First-principles data

Calculations on the (110) surface of NbFe2In (Fm-3m) (6.4 Å film) with PBEsol+DMFT yield an electronic specific heat coefficient of 55.08 mJ/(mol K²).

Calculations on hR24-WB3 with r2SCAN meta-GGA yield a formation energy relative to the convex hull of 0.0 meV atom⁻¹, a cohesive energy of 6.95 eV/atom, a density of states at the Fermi level of 0.09 per eV per atom, a Sommerfeld parameter γ from the bare DOS at E_F of 0.84 mJ/(mol K²), a density ρ of 9.82 g cm⁻³ and a formation energy with SOC of -0.297 eV/atom.

With PBEsol+DMFT, we obtain for Co2RuAl3 (P4/mmm) an electronic specific heat coefficient of 6.240 mJ/(mol K²).

Calculations on InBPAs (P3m1) with r2SCAN meta-GGA yield a frequency of the lowest Γ-point optical mode (negative values denote imaginary frequencies) of 71.75 cm^-1, a mean linear expansion coefficient α at 300 K of 6.491 ppm/K, a basal-plane linear expansion coefficient α_⊥ at 300 K of 7.979 ppm/K, a CTE ∥ c at 300 K of 3.517 ppm/K, an average Grüneisen parameter at 300 K of 0.888 and an isobaric heat capacity at 300 K of 84.16 J/(mol K).

Calculations on Nb3C2S (P6_3/mmc) with r2SCAN meta-GGA yield a formation energy relative to the convex hull of 69 meV atom⁻¹, a cohesive energy of 7.05 eV/atom, a density of states at the Fermi level of 0.36 per eV per atom, a Sommerfeld parameter γ from the bare DOS at E_F of 5.04 mJ/(mol K²) and a density ρ of 7.29 g cm⁻³.

With r2SCAN meta-GGA, we obtain for amorphous Fe–Mo–B–P (71 at.% Fe, 6 at.% Mo, 5 at.% B and 18 at.% P) (remark: a learned potential made the glass) a vibrational entropy S_vib at 300 K of 3.31 k_B per atom and a zero-point energy of 42.1 meV atom⁻¹.

Calculations on Rh4PtGa5 (P4/mmm) with r2SCAN meta-GGA yield a formation energy relative to the convex hull of 50 meV atom⁻¹, a cohesive energy of 4.84 eV/atom, a density of states at the Fermi level of 0.34 per eV per atom, a Sommerfeld parameter γ from the bare DOS at E_F of 8.1 mJ/(mol K²), a density ρ of 11.48 g cm⁻³ and a formation energy with SOC of -0.664 eV/atom.

With PBEsol+DMFT, we obtain for Sn2VMo2S10 (P-3m1) an electronic specific heat coefficient of 39.93 mJ/(mol K²).

Calculations on the V3B4(010) surface (Immm) (4.5 Å thick layer) with PBEsol+DMFT yield an electronic specific heat coefficient of 19.845 mJ/(mol K²).

Calculations on AgRhSnS4 (Imma) with r2SCAN meta-GGA yield an isochoric molar heat capacity at 50 K of 38.5 J/(mol K), an isochoric molar heat capacity at 100 K of 86.1 J/(mol K), an isochoric molar heat capacity at 200 K of 138.6 J/(mol K), an isochoric molar heat capacity at 298 K of 156.8 J/(mol K), an isochoric molar heat capacity at 600 K of 170.1 J/(mol K) and an isochoric molar heat capacity at 1000 K of 172.9 J/(mol K).

Calculations on BaCu8P4 (I4/m) with r2SCAN meta-GGA yield a formation energy relative to the convex hull of 0.0 meV atom⁻¹, a cohesive energy of 3.95 eV/atom, a density of states at the Fermi level of 0.29 per eV per atom, a Sommerfeld parameter γ from the bare DOS at E_F of 9.0 mJ/(mol K²) and a density ρ of 6.48 g cm⁻³.

Calculations on Ti3VRu4 (Pmmm) with r2SCAN meta-GGA yield a formation energy relative to the convex hull of 11 meV atom⁻¹, a cohesive energy of 6.19 eV/atom, a density of states at the Fermi level of 0.35 per eV per atom, a Sommerfeld parameter γ from the bare DOS at E_F of 6.56 mJ/(mol K²) and a density ρ of 8.78 g cm⁻³.

With r2SCAN meta-GGA, we obtain for NiCu (P6_3/mmc) a formation energy relative to the convex hull of 49 meV atom⁻¹, a cohesive energy of 4.22 eV/atom, a density of states at the Fermi level of 0.58 per eV per atom, a Sommerfeld parameter γ from the bare DOS at E_F of 2.74 mJ/(mol K²) and a density ρ of 9.32 g cm⁻³.

Calculations on PdIn (P6/mmm) with PBEsol+DMFT yield an electronic specific heat coefficient of 2.772 mJ/(mol K²).

Calculations on BiTeO4 (C2) with r2SCAN meta-GGA yield a lattice vibrational entropy at 50 K of 15.6 J/(mol K), a lattice vibrational entropy at 100 K of 43.8 J/(mol K), a lattice vibrational entropy at 200 K of 96.0 J/(mol K), a lattice vibrational entropy at 298 K of 139.2 J/(mol K), a lattice vibrational entropy at 600 K of 230.4 J/(mol K) and a lattice vibrational entropy at 1000 K of 303.6 J/(mol K).

Calculations on Sr2Pt6BSb (R-3m) with r2SCAN meta-GGA yield a formation energy relative to the convex hull of 34 meV atom⁻¹, a cohesive energy of 5.38 eV/atom, a density of states at the Fermi level of 0.27 per eV per atom, a Sommerfeld parameter γ from the bare DOS at E_F of 6.3 mJ/(mol K²), a density ρ of 12.69 g cm⁻³ and a formation energy with SOC of -0.698 eV/atom.

Calculations on Rh2NiAl (Fm-3m) with PBEsol+DMFT yield an electronic specific heat coefficient of 27.212 mJ/(mol K²).

Calculations on Ni4ZnAl3 (P4/mmm) with PBEsol+DMFT yield an electronic specific heat coefficient of 9.584 mJ/(mol K²).

With r2SCAN meta-GGA, we obtain for Cs3CuF7 (P4/mbm) a formation energy relative to the convex hull of 2 meV atom⁻¹, a cohesive energy of 3.45 eV/atom, a density of states at the Fermi level of 0.53 per eV per atom, a Sommerfeld parameter γ from the bare DOS at E_F of 13.8 mJ/(mol K²) and a density ρ of 4.63 g cm⁻³.

With r2SCAN meta-GGA, we obtain for MgAl2B6 (R-3m) a mean linear expansion coefficient α at 300 K of 8.295 ppm/K, an average Grüneisen parameter at 300 K of 1.559, an isobaric heat capacity at 300 K of 139.77 J/(mol K) and an entropy (298.15 K) of 97.02 J/(mol K).

Calculations on CaGaC3 (R-3m) with r²SCAN, harmonic yield an upper-to-lower edge frequency ratio of the lowest phonon band gap (r2SCAN, 1 if no gap) of 1, a zero-point energy E_ZP from r2SCAN phonons of 109.1 meV atom⁻¹ and an entropy of lattice vibrations at 298 K at the r2SCAN level of 86.0 J/(mol K).

Calculations on Bi2FeGaO6 (Pc) with harmonic phonons (r²SCAN+U, with PBEsol+U's Born charges) yield a r2SCAN+U top-to-bottom frequency ratio of the first phonon gap (1 if gapless) of 1.19, a r2SCAN+U ZPE of 56.0 meV atom⁻¹, a r2SCAN+U vibrational entropy S_vib at 298 K of 235 J/(mol K) and a C_V at 298 K (harmonic, r²SCAN+U) of 204 J/(mol K).

With r2SCAN meta-GGA, we obtain for ZrAsTe (Immm) a formation energy relative to the convex hull of 0.0 meV atom⁻¹, a cohesive energy of 4.63 eV/atom, a density of states at the Fermi level of 0.12 per eV per atom, a Sommerfeld parameter γ from the bare DOS at E_F of 0.87 mJ/(mol K²), a density ρ of 6.74 g cm⁻³ and a formation energy with SOC of -1.015 eV/atom.

With r²SCAN+rVV10, harmonic, we obtain for Y3Ag4Ge4 (Immm) an upper-to-lower edge frequency ratio of the lowest phonon band gap (r2SCAN, 1 if no gap) of 1.04, a zero-point energy E_ZP from r2SCAN phonons of 24.9 meV atom⁻¹ and an entropy of lattice vibrations at 298 K at the r2SCAN level of 425 J/(mol K).

Calculations on Ru2AlSi (P4/mmm) with r2SCAN meta-GGA yield a formation energy relative to the convex hull of 12 meV atom⁻¹, a cohesive energy of 5.97 eV/atom, a density of states at the Fermi level of 0.41 per eV per atom, a Sommerfeld parameter γ from the bare DOS at E_F of 3.88 mJ/(mol K²) and a density ρ of 8.44 g cm⁻³.

With r²SCAN+rVV10, we obtain for SrEuAu2Sb2 (P-3m1) a formation energy relative to the convex hull of 1 meV atom⁻¹, a cohesive energy of 3.92 eV/atom, a density of states at the Fermi level of 0.11 per eV per atom, a Sommerfeld parameter γ from the bare DOS at E_F of 1.56 mJ/(mol K²), a density ρ of 8.99 g cm⁻³ and a formation energy with SOC of -0.999 eV/atom.

Calculations on V2Ni6Rh (C2/m) with r2SCAN meta-GGA yield a formation energy relative to the convex hull of 34 meV atom⁻¹, a cohesive energy of 4.94 eV/atom, a density of states at the Fermi level of 1.00 per eV per atom, a Sommerfeld parameter γ from the bare DOS at E_F of 21.15 mJ/(mol K²) and a density ρ of 9.15 g cm⁻³.

With r2SCAN meta-GGA, we obtain for Li4MnU3Se8 (R-3m) a formation energy relative to the convex hull of 8 meV atom⁻¹, a cohesive energy of 4.36 eV/atom, a density of states at the Fermi level of 0.19 per eV per atom, a Sommerfeld parameter γ from the bare DOS at E_F of 7.2 mJ/(mol K²), a density ρ of 6.36 g cm⁻³ and a formation energy with SOC of -1.469 eV/atom.

With r2SCAN meta-GGA, we obtain for Pd5In3 with Co on 4 of 20 Pd sites and Al on 6 of 12 In sites (remark: it fails the test of stability) an excess volume relative to the pure elements of -9.30 %, a formation enthalpy of -0.565 eV/atom and a decomposition energy (compound minus competing phases) of 0.082 eV/atom.

Calculations on TiBiS2 (P-6m2) ([11-20]–[0001] shear strain: +3.6%) with PBEsol+DMFT yield an electronic specific heat coefficient of 12.712 mJ/(mol K²).

Calculations on a (001)-oriented film of TaRh (t_film ≈ 11 Å, surface ∥ parent {0001}_hex) with PBEsol+DMFT yield an electronic specific heat coefficient of 3.772 mJ/(mol K²).

Calculations on Ta5MoSi2 (P-4m2) with PBEsol+DMFT yield an electronic specific heat coefficient of 18.584 mJ/(mol K²).